Calculated properties

Calculations on ZrW3 [#71] with DFT (r2SCAN) yield a unit cell volume (Z = 2) of 137.3 Å³.
With DFT (r2SCAN), we obtain for BaPoO3 [Imma] a volume of the conventional unit cell of 339.2 Å³, a number of formula units Z of 4 and a volume per atom of 16.96 Å³.
Calculations on FeMoCl6 [#148] with r2SCAN+U+rVV10 yield a conventional cell volume (hexagonal axes, 24 atoms) of 519.4 Å³.
With r2SCANh, we obtain for R-Nb2O5 [C2/m] a cell volume V (14 atoms) of 194.9 Å³ and a volume per atom of 13.92 Å³.
Calculations on YGaAl2O6 [#155] with MACE-MPA-0 (machine-learned potential) yield a cell volume V (hexagonal axes) of 301.4 Å³ and a number of formula units Z of 3.
Calculations on AlWO5 [P-421m] with r2SCAN+rVV10 yield a cell volume of 627.2 Å³, a number of formula units Z of 8 and a volume per atom of 11.20 Å³.
Calculations on carborundum [#51] with PET-OMat-S (machine-learned potential) (remark: doubtful: it relaxed to a cell whose proportions differ from the given one's by over 8%) yield a unit cell volume of 43.13 Å³ and a number of formula units Z of 2.
Calculations on tantalum dinitride [#63] with DFT (r2SCAN) yield a unit cell volume of 1996 Å³ and a number of atoms in the cell of 144.
Calculations on Zr2Pb4C3Ge3 [#156] with PET-MAD-S 1.6 (machine-learned potential) (remark: doubtful: it relaxed to a cell whose proportions differ from the given one's by over 8%) yield a volume of the unit cell (12 atoms) of 278.0 Å³.
With hybrid DFT (HSE06), we obtain for KSr4 [R-3m] a unit cell volume (hexagonal axes) of 898.7 Å³ and a number of atoms in the cell of 15.
With PBE+U, we obtain for RhCo3O6 [#7] a unit-cell volume (Z = 2) of 201.6 Å³ and a volume per atom of 10.08 Å³.
With hybrid DFT (HSE06), we obtain for rhombohedral aluminium carbide a cell volume V (hexagonal axes, Z = 3) of 239.7 Å³ and a volume per atom of 11.42 Å³.
With DFT (r2SCAN), we obtain for GdIrH2 [#63] a cell volume V of 200.0 Å³ and a number of formula units Z of 4.
Calculations on BeHgZn2Te4 [#82] with DFT (r2SCAN) yield a conventional cell volume of 455.5 Å³ and a number of formula units Z of 2.
Calculations on AlB7P8 [#25] with PBE+D3(BJ) yield a unit-cell volume of 256.1 Å³ and a number of atoms in the cell of 16.
Calculations on Co4HfZrSi4 [Cmmm] with DFT (LDA) yield a conventional cell volume of 256.2 Å³, a number of atoms in the cell of 20 and a volume per atom of 12.81 Å³.